## B in Pnnm, at 300 K
DFT-r2SCAN results
median v_g (heat carriers, lowest-κ direction): 6.4 km s⁻¹
median lifetime of phonons carrying heat along the worst-conducting direction: 12 ps

## CsCeCdSe3 in Cmcm, 300 K
r2SCAN+rVV10 results
median velocity of phonons carrying heat along the best-conducting direction: 1.2 km s⁻¹
median lifetime of the phonons responsible for heat conduction along the easiest heat-flow direction: 9.0 ps

## BiGaO3 in Pcca, 300 K
DFT-r2SCAN results
median v_g (heat carriers, lowest-κ direction): 1.3 km s⁻¹
median lifetime of phonons carrying heat along the worst-conducting direction: 8.7 ps

## La2SnS5 in Pbam, 600 K
DFT-r2SCAN results
median velocity of phonons carrying heat along the best-conducting direction: 2.0 km s⁻¹
median lifetime of the phonons responsible for heat conduction along the easiest heat-flow direction: 2.1 ps

## Ta2AlC MAX phase in P63/mmc, 600 K
DFT-r2SCAN results
median v_g (heat carriers, lowest-κ direction): 2.1 km s⁻¹
median lifetime of phonons carrying heat along the worst-conducting direction: 23 ps

## Ag3Mg2PtO6 in C2/m, 600 K
DFT-r2SCAN results
median v_g (heat carriers, lowest-κ direction): 1.8 km s⁻¹
median lifetime of phonons carrying heat along the worst-conducting direction: 13 ps

## wolframite-type MnMoO4, 600 K
r2SCAN+U results
median v_g (heat carriers, lowest-κ direction): 1.8 km s⁻¹
median lifetime of phonons carrying heat along the worst-conducting direction: 1.9 ps

## ordered Zr0.75Ti0.25S2 in R-3m, 300 K
r2SCAN+rVV10 results
median v_g (heat carriers, lowest-κ direction): 2.1 km s⁻¹
median lifetime of phonons carrying heat along the worst-conducting direction: 30 ps

## Gd2Zn(SO4)2(TeO3)2 in P-1, 300 K
DFT-r2SCAN results
median speed of heat-carrying phonons: 2.3 km s⁻¹

## Ca2HfO4 in Pbam, 300 K
DFT-r2SCAN results
median v_g (heat carriers, lowest-κ direction): 2.3 km s⁻¹
median lifetime of phonons carrying heat along the worst-conducting direction: 14 ps

## ordered MnSe1.5S0.5 in Pm, 600 K
r2SCAN+rVV10 results
median velocity of phonons carrying heat along the best-conducting direction: 2.1 km s⁻¹
median lifetime of the phonons responsible for heat conduction along the easiest heat-flow direction: 8.6 ps

## LiMn(SO4)(OH) in P21/c, at 300 K
r2SCAN+U results
median speed of heat-carrying phonons: 2.8 km s⁻¹
median phonon scattering time for heat-carrying modes: 7.6 ps

## ZrGe2 in Cmcm, 600 K
DFT-r2SCAN results
median velocity of phonons carrying heat along the best-conducting direction: 1.9 km s⁻¹
median lifetime of the phonons responsible for heat conduction along the easiest heat-flow direction: 4.3 ps

## PtGe2Te2S2 in C2/m, 300 K
r2SCAN+rVV10 results
median velocity of phonons carrying heat along the best-conducting direction: 1.6 km s⁻¹
median lifetime of the phonons responsible for heat conduction along the easiest heat-flow direction: 31 ps

## Rb2TiP2 in Ibam, 300 K
r2SCAN+rVV10 results
median velocity of phonons carrying heat along the best-conducting direction: 3.3 km s⁻¹
median lifetime of the phonons responsible for heat conduction along the easiest heat-flow direction: 2.2 ps

## LiSiON in Pca21, at 600 K
DFT-r2SCAN results
median v_g (heat carriers, lowest-κ direction): 3.1 km s⁻¹
median lifetime of phonons carrying heat along the worst-conducting direction: 5.7 ps